DFT results

Crystal & Space group & Case & Theory & Result \\
\hline
orthorhombic Ga2Te5 & Cmc2_1, No. 36 & at T = 600 K & r2SCAN+rVV10 & lattice thermal conductivity 1.2 W/m·K; isotopically pure lattice thermal conductivity 1.3 W/m·K; lattice thermal conductivity of a polycrystal with 100 nm grains 1.0 W/m·K; phonon thermal diffusivity 0.98 mm²/s; C_V/V 1.27 MJ/(m³ K); anharmonic linewidth/frequency (heat-capacity-weighted, %) 3.6 \\
trigonal ZrSrTeO6 & P-31c, No. 163 & at T = 300 K & r2SCAN & lattice thermal conductivity 5.0 W/m·K; isotopically pure lattice thermal conductivity 5.0 W/m·K; lattice thermal conductivity of a polycrystal with 100 nm grains 3.6 W/m·K; phonon thermal diffusivity 2.3 mm²/s; C_V/V 2.11 MJ/(m³ K); anharmonic linewidth/frequency (heat-capacity-weighted, %) 1.5 \\
orthorhombic Lu2BaTe4 & Pnma, No. 62 & at T = 600 K & r2SCAN+rVV10 & κ_lat (a axis) 0.71 W/m·K; b-axis lattice thermal conductivity 1.4 W/m·K; LTC along the c-axis 0.82 W/m·K \\
trigonal SnGaAsO6 & P-31c, No. 163 & at T = 300 K & r2SCAN & κ_lat (a axis) 23 W/m·K; b-axis lattice thermal conductivity 23 W/m·K; LTC along the c-axis 23 W/m·K \\
HfTiS4 & C2/m & at 300 K & r2SCAN+rVV10 & κ_lat (a axis) 1.9 W/m·K; b-axis lattice thermal conductivity 6.0 W/m·K; LTC along the c-axis 3.6 W/m·K \\
IrF4 & Fdd2 & at 600 K & r2SCAN & κ_lat (a axis) 2.4 W/m·K; b-axis lattice thermal conductivity 2.7 W/m·K; LTC along the c-axis 1.2 W/m·K \\
orthorhombic CrGa2SbO8 & Cmmm, No. 65 & at T = 600 K & r2SCAN+U & lattice thermal conductivity 6.1 W/m·K; isotopically pure lattice thermal conductivity 6.1 W/m·K; lattice thermal conductivity of a polycrystal with 100 nm grains 4.9 W/m·K; phonon thermal diffusivity 1.6 mm²/s; C_V/V 3.72 MJ/(m³ K); anharmonic linewidth/frequency (heat-capacity-weighted, %) 4.8 \\
Rb2TiP2 & Ibam & at 600 K & r2SCAN+rVV10 & κ_lat (a axis) 0.57 W/m·K; b-axis lattice thermal conductivity 0.44 W/m·K; LTC along the c-axis 2.1 W/m·K \\